Calculated properties

We ran DFT-r2SCAN on CaZn$_{10}$Al$_{2}$ (Fmmm, #69) and found that its electrons per atom (filled shells, Zn 3d) is 10, its band centre from the Fermi level (filled shells, Zn 3d) is -7.89 eV, its electrons per atom (filled shells, Al 3p) is 3.3 and its band centre from the Fermi level (filled shells, Al 3p) is -4.21 eV. When dipalladium silicide (P4/nmm, #129) is calculated with DFT-r2SCAN, the electrons per atom (filled shells, Pd 4d) is 9.3, the band centre from the Fermi level (filled shells, Pd 4d) is -4.06 eV, the electrons per atom (filled shells, Si 3p) is 2.7 and the band centre from the Fermi level (filled shells, Si 3p) is -4.71 eV. When AgInSnSe$_{3}$ (Cmcm, #63) is calculated with r2SCAN+rVV10, the electrons per atom (filled shells, Ag 4d) is 9.8, the band centre from the valence band top (filled shells, Ag 4d) is -4.31 eV, the electrons per atom (filled shells, In 5s) is 1.0, the band centre from the valence band top (filled shells, In 5s) is -6.23 eV, the electrons per atom (filled shells, In 5p) is 1.6 and the electrons per atom (filled shells, Sn 5s) is 1.8. When Sn$_{13}$O$_{10}$F$_{6}$ (C2/c, #15) is calculated with DFT-r2SCAN, the electrons per atom (filled shells, Sn 5s) is 1.6, the band centre from the valence band top (filled shells, Sn 5s) is -4.32 eV, the electrons per atom (filled shells, Sn 5p) is 1.2, the band centre from the valence band top (filled shells, Sn 5p) is -3.01 eV, the electrons per atom (filled shells, O 2p) is 5.0 and the band centre from the valence band top (filled shells, O 2p) is -4.01 eV. We ran DFT-r2SCAN on CaIrF$_{6}$·2H$_{2}$O (P2$_{1}$/c, #14) and found that its electrons per atom (filled shells, F 2p) is 5.6 and its band centre from the valence band top (filled shells, F 2p) is -4.58 eV. We ran r2SCAN+U on TlCrMo$_{2}$O$_{8}$ (Pnma, #62) and found that its electrons per atom (filled shells, Tl 6s) is 1.9, its band centre from the valence band top (filled shells, Tl 6s) is -2.62 eV, its electrons per atom (filled shells, Tl 6p) is 0.5, its band centre from the valence band top (filled shells, Tl 6p) is -3.11 eV, its electrons per atom (filled shells, Cr 3d) is 4.0 and its band centre from the valence band top (filled shells, Cr 3d) is -2.11 eV. When Zr$_{5}$Fe$_{2}$Au (I4/mcm, #140) is calculated with DFT-r2SCAN, the electrons per atom (filled shells, Zr 4d) is 3.2, the band centre from the Fermi level (filled shells, Zr 4d) is -1.76 eV, the electrons per atom (filled shells, Fe 3d) is 6.8, the band centre from the Fermi level (filled shells, Fe 3d) is -2.24 eV, the electrons per atom (filled shells, Au 5d) is 9.5 and the band centre from the Fermi level (filled shells, Au 5d) is -5.41 eV. We ran r2SCAN+rVV10 on Cs$_{3}$Ce$_{3}$SnSe$_{8}$ (R$\bar{3}$m, #166) and found that its electrons per atom (filled shells, Cs 5p) is 6.0, its band centre from the Fermi level (filled shells, Cs 5p) is -9.04 eV, its electrons per atom (filled shells, Ce 5d) is 1.8, its electrons per atom (filled shells, Ce 4f) is 1.1, its band centre from the Fermi level (filled shells, Ce 4f) is -0.47 eV and its electrons per atom (filled shells, Sn 5s) is 1.5. We ran r2SCAN+rVV10 on C$_{10}$H$_{12}$Br$_{4}$O (P2$_{1}$, #4) and found that its electrons per atom (filled shells, Br 4p) is 5.0 and its band centre from the valence band top (filled shells, Br 4p) is -2.42 eV. We ran DFT-r2SCAN on YSnS (P4/nmm, #129) and found that its electrons per atom (filled shells, Y 4d) is 1.8, its electrons per atom (filled shells, Sn 5s) is 1.4, its band centre from the Fermi level (filled shells, Sn 5s) is -7.38 eV, its electrons per atom (filled shells, Sn 5p) is 2.8, its electrons per atom (filled shells, S 3p) is 4.8 and its band centre from the Fermi level (filled shells, S 3p) is -3.64 eV. When Sc$_{4}$RuGa$_{3}$ (Pmm2, #25) is calculated with DFT-r2SCAN, the electrons per atom (filled shells, Ga 4p) is 2.5 and the band centre from the Fermi level (filled shells, Ga 4p) is -2.45 eV. When Sr$_{2}$Ru$_{7}$B$_{8}$ (P4$_{2}$/m, #84) is calculated with DFT-r2SCAN, the electrons per atom (filled shells, Ru 4d) is 7.3, the band centre from the Fermi level (filled shells, Ru 4d) is -2.91 eV, the electrons per atom (filled shells, B 2p) is 2.4 and the band centre from the Fermi level (filled shells, B 2p) is -4.58 eV. When NaAgZrTe$_{3}$ (P2$_{1}$/m, #11) is calculated with r2SCAN+rVV10, the electrons per atom (filled shells, Te 5p) is 4.6 and the band centre from the valence band top (filled shells, Te 5p) is -2.61 eV. When CuAm$_{3}$GeS$_{7}$ (P6$_{3}$, #173) is calculated with DFT-r2SCAN, the electrons per atom (filled shells, Cu 3d) is 9.6, the band centre from the Fermi level (filled shells, Cu 3d) is -2.49 eV, the electrons per atom (filled shells, Am 6d) is 1.9, the electrons per atom (filled shells, Am 5f) is 6.4, the band centre from the Fermi level (filled shells, Am 5f) is -0.78 eV and the electrons per atom (filled shells, Ge 4s) is 1.2. When (H$_{3}$O)UVO$_{6}$ (P2$_{1}$/c, #14) is calculated with r2SCAN+rVV10, the electrons per atom (filled shells, O 2p) is 4.6, the band centre from the valence band top (filled shells, O 2p) is -2.57 eV, the electrons per atom (filled shells, H 1s) is 0.4 and the band centre from the valence band top (filled shells, H 1s) is -8.13 eV. We ran DFT-r2SCAN on Ag7Ga2Al2 (Imm2) and found that its electrons per atom (filled shells, Ag 4d) is 9.8, its band centre from the Fermi level (filled shells, Ag 4d) is -5.35 eV, its electrons per atom (filled shells, Ga 4s) is 1.4, its band centre from the Fermi level (filled shells, Ga 4s) is -6.72 eV, its electrons per atom (filled shells, Ga 4p) is 2.6 and its band centre from the Fermi level (filled shells, Ga 4p) is -3.45 eV. When LaNi$_{3}$CuAl (P$\bar{6}$m2, #187) is calculated with DFT-r2SCAN, the electrons per atom (filled shells, La 5d) is 2.4, the band centre from the Fermi level (filled shells, La 5d) is -2.90 eV, the electrons per atom (filled shells, La 4f) is 0.2, the band centre from the Fermi level (filled shells, La 4f) is -1.95 eV, the electrons per atom (filled shells, Ni 3d) is 8.9 and the band centre from the Fermi level (filled shells, Ni 3d) is -1.87 eV. We ran DFT-r2SCAN on Ta$_{5}$NiRu$_{6}$ (Immm, #71) and found that its electrons per atom (filled shells, Ta 5d) is 3.7, its band centre from the Fermi level (filled shells, Ta 5d) is -3.72 eV, its electrons per atom (filled shells, Ni 3d) is 8.8, its band centre from the Fermi level (filled shells, Ni 3d) is -1.63 eV, its electrons per atom (filled shells, Ru 4d) is 7.3 and its band centre from the Fermi level (filled shells, Ru 4d) is -3.44 eV. We ran r2SCAN+rVV10 on Sn$_{2}$TeSe$_{2}$ (Immm, #71) and found that its electrons per atom (filled shells, Sn 5s) is 1.6, its band centre from the Fermi level (filled shells, Sn 5s) is -6.87 eV, its electrons per atom (filled shells, Sn 5p) is 2.0, its electrons per atom (filled shells, Te 5s) is 1.8, its band centre from the Fermi level (filled shells, Te 5s) is -11.02 eV and its electrons per atom (filled shells, Te 5p) is 4.3. We ran DFT-r2SCAN on KTlSiF$_{6}$ (P312, #149) and found that its electrons per atom (filled shells, K 3p) is 6.0, its band centre from the valence band top (filled shells, K 3p) is -10.06 eV, its electrons per atom (filled shells, Tl 6s) is 1.9, its band centre from the valence band top (filled shells, Tl 6s) is -1.28 eV, its electrons per atom (filled shells, Tl 6p) is 0.3 and its band centre from the valence band top (filled shells, Tl 6p) is -2.89 eV. We ran DFT-r2SCAN on Y$_{2}$RhPt$_{9}$ (P4/mmm, #123) and found that its electrons per atom (filled shells, Y 4d) is 2.2, its band centre from the Fermi level (filled shells, Y 4d) is -3.55 eV, its electrons per atom (filled shells, Rh 4d) is 8.2, its band centre from the Fermi level (filled shells, Rh 4d) is -2.63 eV, its electrons per atom (filled shells, Pt 5d) is 9.0 and its band centre from the Fermi level (filled shells, Pt 5d) is -3.23 eV. When PtZnSn (F$\bar{4}$3m, #216) is calculated with DFT-r2SCAN, the electrons per atom (filled shells, Pt 5d) is 9.2, the band centre from the Fermi level (filled shells, Pt 5d) is -3.76 eV, the electrons per atom (filled shells, Zn 3d) is 10, the band centre from the Fermi level (filled shells, Zn 3d) is -7.36 eV, the electrons per atom (filled shells, Sn 5s) is 1.6 and the band centre from the Fermi level (filled shells, Sn 5s) is -7.73 eV. When YBi4S7 (Cm) is calculated with r2SCAN+rVV10, the electrons per atom (filled shells, Y 4d) is 1.7, the electrons per atom (filled shells, Bi 6s) is 2.0, the band centre from the Fermi level (filled shells, Bi 6s) is -11.60 eV, the electrons per atom (filled shells, Bi 6p) is 2.2, the electrons per atom (filled shells, S 3p) is 4.7 and the band centre from the Fermi level (filled shells, S 3p) is -3.97 eV. When K$_{2}$CaZnBi$_{2}$ (Ibam, #72) is calculated with r2SCAN+rVV10, the electrons per atom (filled shells, Bi 6p) is 4.7 and the band centre from the valence band top (filled shells, Bi 6p) is -1.13 eV.